DFT results

r2SCAN+rVV10 with HSE06 band edges predicts that the Tl(Se) defect in TlDySe2 (space group R-3m) (remark: further charges may be stable; 4f levels left out) has a (0/-) level relative to the valence band maximum of 0.95 eV, a (0/-) level's depth below the conduction band minimum of 0.75 eV, a (-/2-) level relative to the valence band maximum of 1.04 eV, a (-/2-) level's depth below the conduction band minimum of 0.66 eV, a (2-/3-) level relative to the valence band maximum of 1.24 eV and a (2-/3-) level's depth below the conduction band minimum of 0.46 eV.
DD-RSH-CAM gives interstitial O in K2NiF4-type Ca2SiO4 (space group I4/mmm) a (+/0) level relative to the valence band maximum of 1.10 eV, a (+/0) level's depth below the conduction band minimum of 6.82 eV, a (0/-) level relative to the valence band maximum of 4.40 eV, a (0/-) level's depth below the conduction band minimum of 3.52 eV, a (-/2-) level relative to the valence band maximum of 4.42 eV and a (-/2-) level's depth below the conduction band minimum of 3.50 eV.
DFT-HSE06 gives the Cl(O) defect in scheelite-type yttrium orthovanadate a (+/0) level relative to the valence band maximum of 2.54 eV and a (+/0) level's depth below the conduction band minimum of 1.86 eV.
r2SCAN with HSE06 band edges predicts that the K(Ba) defect in Ba2SrWO6 (space group C2/m) has a (0/-) level relative to the valence band maximum of 1.09 eV and a (0/-) level's depth below the conduction band minimum of 3.21 eV.
DFT-r2SCAN gives B on C's site next to interstitial C in 4H-SiC (space group P63mc) (remark: B_C–C_i(+1) has rearranged away from the named sites) a (+/-) level relative to the valence band maximum of 2.18 eV.
DFT-HSE06 predicts that the V(Ba) defect in hexagonal barium titanate (space group P63/mmc) (site 4f at 1/3 2/3 0.1) (remark: The perfect crystal gains by a distortion that a defect or a carrier set off in another calculation, so it is probably unstable at 0 K, and these numbers are for the undistorted form) has a (2+/2-) level relative to the valence band maximum of 1.12 eV and a (2+/2-) level's depth below the conduction band minimum of 2.20 eV.
DD-RSH-CAM gives the V(O) defect in titanium niobium oxide (space group Cm) (site 2a at 0.54 0 0.55) (remark: further charges may be stable; By its imaginary polar vibration the perfect crystal would distort at 0 K, and these numbers are for the undistorted form) a (2+/+) level relative to the valence band maximum of 3.79 eV.
DFT-r2SCAN gives the Si(N) defect in non-crystalline Si40N40O20 (mean over sites) (remark: the same calculation in HSE06 failed its lab check in oxides; a learned potential made the glass) a (2+/+) level relative to the valence band maximum of -0.18 eV, a (+/0) level relative to the valence band maximum of 1.18 eV, a (0/-) level relative to the valence band maximum of 1.37 eV and a (+/-) level relative to the valence band maximum of 1.27 eV.